crystal	space group	functional	result
IrInAs	F-43m	DFT (LDA)	unit cell volume 228.1 Å³; number of atoms in the cell 12
Ba6IrCu	#148	DFT (r2SCAN)	volume of the unit cell (hexagonal axes) 1208 Å³; number of atoms in the cell 24
B2TeO6	#148	DFT (r2SCAN)	volume of the conventional unit cell (hexagonal axes, 27 atoms) 313.7 Å³
MoP2	#12	PET-OMAD-S (machine-learned potential)	cell volume V (12 atoms) 171.8 Å³
NiRh3Al4	#229	DFT-PBEsol	volume of the unit cell (16 atoms) 206.0 Å³
NbMoAl6	#65	DFT (r2SCAN)	unit cell volume 735.6 Å³; number of atoms in the cell 48
AlGa3Se6	#1	PET-OMAD-S (machine-learned potential)	unit cell volume 244.9 Å³; number of formula units Z 1
TiGeO4	#63	DFT (r2SCAN)	unit-cell volume 278.4 Å³; number of formula units Z 4; volume per atom 11.60 Å³